First-principles data

| Compound | Symmetry | Theory | Result |
|---|---|---|---|
| half-Heusler NbIrGe | F4̄3m | optB88-vdW | cell volume (Z = 4) 220.6 Å³ |
| CdI2-type hafnium(IV) selenide | - | rev-vdW-DF2 | volume of the unit cell (3 atoms) 74.52 Å³ |
| W₂CrSe₄Te₂ | P3m1 | rev-vdW-DF2 | unit cell volume 200.5 Å³; number of atoms in the cell 9 |
| Y2Ag2Sn | P4/mbm | r2SCAN | unit-cell volume (10 atoms) 237.5 Å³ |